DFT results

Formula; Symmetry; System; Functional; Remark; Result; experimental value
YCo2SnC; Cmcm; -; r²SCAN; -; "energy above the hull (EAH) 91 meV per atom; atomization energy per atom 5.14 eV atom⁻¹; density of states at the Fermi level 0.45 per eV per atom; unrenormalized Sommerfeld coefficient γ0 5.25 mJ/(mol K²); crystallographic density Dx 7.36 g/cm³; energy of formation including the spin-orbit interaction -0.256 eV atom⁻¹"; -
SbSc3Se2; C2/c, No. 15; -; a learned potential, quasi-harmonic to first order, at constant pressure, without any electrons' part, on a structure that the potential relaxed and DFT didn't; -; constant-pressure heat capacity at 300 K from a machine-learning potential 144.6 J/(mol K); -
Al9Ge2La3; Immm, No. 71; -; r²SCAN; -; "energy above the hull (EAH) 109 meV per atom; atomization energy per atom 4.08 eV atom⁻¹; density of states at the Fermi level 0.38 per eV per atom; unrenormalized Sommerfeld coefficient γ0 12.6 mJ/(mol K²); crystallographic density Dx 4.52 g/cm³"; -
AlC2Ta3 MAX phase; -; -; PBEsol+DMFT at 600 K with a fixed double counting; -; "relative DMFT spectral weight of the magnetic ions at the poorer gap edge (taken as 0 for no gap or a gap set by a wide band) 0.00 %; electronic heat capacity coefficient by DMFT 1.128 mJ/(mol K²)"; -
ordered MnTe1.5Se0.5; Pm, No. 6; -; r²SCAN+rVV10; -; "energy above the hull (EAH) 42 meV per atom; atomization energy per atom 3.33 eV atom⁻¹; density of states at the Fermi level 0.41 per eV per atom; unrenormalized Sommerfeld coefficient γ0 2.88 mJ/(mol K²); crystallographic density Dx 6.35 g/cm³; energy of formation including the spin-orbit interaction -0.476 eV atom⁻¹"; -
a-Co75B25 (at.%); -; -; r²SCAN; a learned potential made the glass; "vibrational entropy (300 K) 2.85 k_B per atom; vibrational zero-point energy 51.9 meV per atom"; -
NbBr5; P-1; -; r²SCAN+rVV10; -; "molar heat capacity at constant volume at 50 K 73.2 J/(mol K); molar heat capacity at constant volume at 100 K 112.2 J/(mol K); molar heat capacity at constant volume at 200 K 136.8 J/(mol K); molar heat capacity at constant volume at 298 K 143.4 J/(mol K); molar heat capacity at constant volume at 600 K 148.2 J/(mol K); molar heat capacity at constant volume at 1000 K 148.8 J/(mol K)"; NbBr5 (phase not stated): heat capacity 147.9 J/(mol K) (298 K)
AgPd7Se2; I4/mmm, No. 139; -; r²SCAN; -; "energy above the hull (EAH) 62 meV per atom; atomization energy per atom 3.79 eV atom⁻¹; density of states at the Fermi level 0.68 per eV per atom; unrenormalized Sommerfeld coefficient γ0 16.0 mJ/(mol K²); crystallographic density Dx 10.04 g/cm³"; -
GeLaPt; I4_1md, No. 109; -; r²SCAN; -; "molar heat capacity at constant volume at 50 K 38.1 J/(mol K); molar heat capacity at constant volume at 100 K 59.1 J/(mol K); molar heat capacity at constant volume at 200 K 69.9 J/(mol K); molar heat capacity at constant volume at 298 K 72.6 J/(mol K); molar heat capacity at constant volume at 600 K 74.4 J/(mol K); molar heat capacity at constant volume at 1000 K 74.7 J/(mol K)"; -
MgRu4V3; P4/mmm, No. 123; -; r²SCAN; -; "energy above the hull (EAH) 4 meV per atom; atomization energy per atom 5.46 eV atom⁻¹; density of states at the Fermi level 0.64 per eV per atom; unrenormalized Sommerfeld coefficient γ0 12.08 mJ/(mol K²); crystallographic density Dx 8.77 g/cm³"; -
Au2GaTi3; P4/mmm, No. 123; -; r²SCAN; -; "energy above the hull (EAH) 31 meV per atom; atomization energy per atom 4.42 eV atom⁻¹; density of states at the Fermi level 0.56 per eV per atom; unrenormalized Sommerfeld coefficient γ0 7.98 mJ/(mol K²); crystallographic density Dx 10.19 g/cm³; energy of formation including the spin-orbit interaction -0.492 eV atom⁻¹"; -
InNTi2; R3m, No. 160; lattice parameters set to Hf2InN values; PBEsol+DMFT; -; electronic specific-heat coefficient γ 8.808 mJ/(mol K²); -
Cu6Sn5 with 5 of 12 Cu atoms replaced by Ni; -; -; r²SCAN; -; "volume change relative to the constituent elements -9.07 %; energy of formation ΔEf -0.166 eV/atom; E_hull (compound itself excluded from the hull) -0.018 eV/atom"; -
AlPd3; I4/mcm, No. 140; -; r²SCAN; -; "energy above the hull (EAH) 12 meV per atom; atomization energy per atom 4.61 eV atom⁻¹; density of states at the Fermi level 0.41 per eV per atom; unrenormalized Sommerfeld coefficient γ0 3.88 mJ/(mol K²); crystallographic density Dx 9.88 g/cm³"; -
O5Ti4; I4/m, No. 87; -; PBEsol+DMFT; -; electronic specific-heat coefficient γ 12.276 mJ/(mol K²); -
Y2HfO5; Pnma; -; r²SCAN; -; "molar heat capacity at constant volume at 50 K 28.0 J/(mol K); molar heat capacity at constant volume at 100 K 71.2 J/(mol K); molar heat capacity at constant volume at 200 K 129.6 J/(mol K); molar heat capacity at constant volume at 298 K 158.4 J/(mol K); molar heat capacity at constant volume at 600 K 187.2 J/(mol K); molar heat capacity at constant volume at 1000 K 194.4 J/(mol K)"; -